DFT results

We ran MEAM (force field) on Pt2Al3 (P-3m1) (shear strain of +1.5% between the [0001] and [1-100] directions) and found that its strain-induced change in total energy is 0.045 meV/atom and its shear stress τ is 0.067 GPa. When CdZnSeTe (Pmm2) (+3% biaxial strain in the (001) plane, other dimensions held) is calculated with r2SCAN meta-GGA, the strain-induced change in total energy is 15.42 meV/atom and the ⟨σ∥⟩ (tension positive) is 2.865 GPa. When HfSn4Se10 (P-3m1) (uniaxial [1-100] strain of -1.5%) is calculated with rev-vdW-DF2, the strain-induced change in total energy is 1.742 meV/atom and the uniaxial normal stress (compression negative) is -1.407 GPa. We ran GGA-PBEsol on arsenopyrite-type iridium pernitride (uniaxial [100] strain of +0.75%) and found that its strain-induced change in total energy is 1.145 meV/atom and its uniaxial normal stress (compression negative) is 5.382 GPa. We ran GGA-PBEsol on Al2TaNbO8 (Cm) ((100) in-plane biaxial strain of -2%) and found that its strain-induced change in total energy is 10.64 meV/atom and its ⟨σ∥⟩ (tension positive) is -7.065 GPa. We ran EAM (force field) on ZrTaMo4 (Cmmm) (shear strain of +2.4% between the [010] and [001] directions) and found that its strain-induced change in total energy is 2.975 meV/atom and its shear stress τ is 2.374 GPa. When GeSi2 (P-3m1) ((0001) in-plane biaxial strain of +1%) is calculated with GFN1-xTB (tight binding), the strain-induced change in total energy is 2.310 meV/atom and the ⟨σ∥⟩ (tension positive) is 1.593 GPa. When InGa2P2As (I-4m2) ((001) in-plane biaxial strain of +2.4%) is calculated with GFN1-xTB (tight binding), the strain-induced change in total energy is 7.337 meV/atom and the ⟨σ∥⟩ (tension positive) is 2.014 GPa. When SnSb2Te4 (R-3m) ((0001) in-plane biaxial strain of -1.2%) is calculated with rVV10, the strain-induced change in total energy is 1.976 meV/atom and the ⟨σ∥⟩ (tension positive) is -0.784 GPa. When V7Rh (I4/mmm) (-2% biaxial strain in the (001) plane) is calculated with GGA-PBEsol, the strain-induced change in total energy is 12.14 meV/atom and the ⟨σ∥⟩ (tension positive) is -7.981 GPa.